Simulation summary

- ordered Hf₀.₅Zr₁.₅Pd [P4mm]: GGA-PBEsol lowest optical phonon at the zone centre (negative if imaginary) 71.60 cm⁻¹, resistivity from phonons at 300 K (in the basal plane) 19.15 μΩ cm, resistivity from phonons at 300 K (along c) 24.56 μΩ cm, electron-phonon coupling constant λ 0.391, electrons' mean free path at 300 K 7.652 nm